Simulation summary

We ran r²SCAN on CeF6Pd in P-31c and found that its fluorine 2p occupation number per atom is 5.5 and its occupied F 2p band center relative to the valence band maximum is -3.46 eV.
We ran r²SCAN on CaHf2O6Sr in Imm2 (remark: doubtful: two programs disagree under PBEsol) and found that its lowest q = 0 optical phonon frequency ν_opt (minus sign if imaginary) is 39.12 cm^-1.
We ran r²SCAN+rVV10 on Al2Ba3P4 in C2/c and found that its single-crystal elastic constant C44 is 23.0 GPa, its single-crystal elastic constant C55 is 18.8 GPa, its single-crystal elastic constant C66 is 29.3 GPa, its single-crystal elastic constant C15 is -13.8 GPa, its single-crystal elastic constant C25 is -0.7 GPa and its single-crystal elastic constant C35 is 11.8 GPa.
When unstrained OZn (adamantine, P63mc) is measured, the electron mobility is 200 cm²/(V s) (300 K, Hall mobility). When OZn in R3m (+4.5% uniaxial strain along [0001]) is calculated with PBEsol on HSE06 bands+SOC, the orientation-averaged electron mobility at room temperature is 370.5 cm2/V·s, the longitudinal electron mobility (parallel to stress, 300 K) is 408.2 cm2/V·s and the μn (⊥ stress, avg., 300 K) is 351.7 cm2/V·s.